Calculated properties

Task: estimate the DFT (r2SCAN) result for Os2PaSi2 (space group I4/mmm) (remark: the magnetic order is undecided).
Answer: magnetic moment per formula unit 0.21 μB